GeSb$_{2}$Te$_{4}$ (space group R3m), Sb$_{Ge}$ defect by HSE06 -> ε(+/0) − E$_{v}$ 0.40 eV, donor ionization energy (+/0) 0.00 eV
orthorhombic WO$_{3}$ (space group Pbcn), S$_{O}$ defect, 8d: 0.22, 0.49, 0.01 by r2SCAN with HSE06 band edges (remark: further charges may be stable) -> ε(4+/0) − E$_{v}$ 2.42 eV
SrMgSi (space group Pnma), Li$_{Mg}$ defect by HSE06 -> acceptor ionization energy (0/-) 0.00 eV, E$_{c}$ − ε(0/-) 0.35 eV
Cu$_{2}$HgSiTe$_{3}$S (space group Cm), V$_{Hg}$ defect by r2SCAN+rVV10 with HSE06 band edges -> acceptor ionization energy (0/-) 0.02 eV, E$_{c}$ − ε(0/-) 0.77 eV, ε(-/2-) − E$_{v}$ 0.09 eV, E$_{c}$ − ε(-/2-) 0.70 eV
ScSiTe$_{3}$ (space group P$\bar{3}$1m), V$_{Te}$ defect by r2SCAN+rVV10 with HSE06 band edges -> ε(2+/0) − E$_{v}$ 0.42 eV, E$_{c}$ − ε(2+/0) 0.81 eV
BaLa$_{2}$Sc$_{2}$O$_{7}$ (space group P4$_{2}$/mnm), V$_{O}$ defect, Wyckoff position 8j (0.3, 0.3, 0.29) by HSE06 (remark: further charges may be stable) -> ε(2+/+) − E$_{v}$ 3.22 eV, E$_{c}$ − ε(2+/+) 2.11 eV, ε(+/0) − E$_{v}$ 4.11 eV, donor ionization energy (+/0) 1.22 eV
monoclinic Cu2GeS3 (space group Cc), Cu on Ge's site by r2SCAN with HSE06 band edges (remark: further charges may be stable) -> acceptor ionization energy (0/-) 0.23 eV, E$_{c}$ − ε(0/-) 0.96 eV, ε(-/2-) − E$_{v}$ 0.57 eV, E$_{c}$ − ε(-/2-) 0.62 eV
HgCd$_{3}$S$_{4}$ (space group P$\bar{4}$3m), In$_{Cd}$ defect by r2SCAN+rVV10 with HSE06 band edges -> ε(+/0) − E$_{v}$ 1.65 eV, donor ionization energy (+/0) 0.01 eV
InGa$_{2}$N$_{3}$ (space group Cmc2$_{1}$), V$_{In}$ defect by HSE06 (remark: further charges may be stable) -> ε(-/2-) − E$_{v}$ 1.43 eV, E$_{c}$ − ε(-/2-) 0.73 eV, ε(2-/3-) − E$_{v}$ 1.95 eV, E$_{c}$ − ε(2-/3-) 0.21 eV
monoclinic Ga$_{2}$O$_{3}$, nearest-neighbor Ca$_{Ga}$–Sn$_{Ga}$ pair by HSE06 -> ε(+/0) − E$_{v}$ 0.47 eV, donor ionization energy (+/0) 3.72 eV
Cu$_{2}$CdGeSe$_{2}$S$_{2}$ (space group Fmm2), Nd$_{Cd}$ defect by r2SCAN with HSE06 band edges (remark: 4f levels left out) -> ε(+/0) − E$_{v}$ 1.21 eV, donor ionization energy (+/0) 0.01 eV
wurtzite BeSe (space group P6$_{3}$mc), O$_{Se}$ defect by HSE06 -> ε(0/2-) − E$_{v}$ 3.21 eV, E$_{c}$ − ε(0/2-) 0.92 eV
Ba$_{3}$ZnON$_{2}$ (space group P4/mmm), V$_{Ba}$ defect, on the 1a site, fractional coordinates 0, 0, 0 by HSE06 -> acceptor ionization energy (0/-) 0.00 eV, E$_{c}$ − ε(0/-) 1.29 eV, ε(-/2-) − E$_{v}$ 0.01 eV, E$_{c}$ − ε(-/2-) 1.28 eV
molybdenite (MoS$_{2}$) (space group P6$_{3}$/mmc), Cu$_{Mo}$ defect by HSE06 -> acceptor ionization energy (0/-) 0.44 eV, E$_{c}$ − ε(0/-) 1.01 eV, ε(-/2-) − E$_{v}$ 1.11 eV, E$_{c}$ − ε(-/2-) 0.34 eV
GeS$_{2}$ (space group P4$_{2}$/nmc), V$_{Ge}$ defect by HSE06 (remark: further charges may be stable) -> ε(+/0) − E$_{v}$ 0.39 eV, donor ionization energy (+/0) 1.87 eV, ε(0/2-) − E$_{v}$ 1.60 eV, E$_{c}$ − ε(0/2-) 0.66 eV
Cd$_{4}$ZnS$_{5}$ (space group R3m), S$_{Zn}$ defect by r2SCAN with HSE06 band edges -> ε(-/2-) − E$_{v}$ 1.87 eV, E$_{c}$ − ε(-/2-) 0.33 eV